Computed values

Au₂RuSc₃ [No. 123]
functional: DFT (r2SCAN)
elastic constant (C11): 195 GPa
elastic constant (C12): 89.7 GPa
elastic constant (C13): 101 GPa
elastic constant (C33): 169 GPa
elastic constant (C44): 47.1 GPa
elastic constant (C66): 47.2 GPa

Br₄I₂InNaSr₂ [No. 1]
functional: r2SCAN+D3(BJ)
lowest optical phonon at the zone centre (negative if imaginary): 26.88 cm⁻¹
mean electronic relative permittivity: 3.313
long-wavelength refractive index (mean over directions): 1.820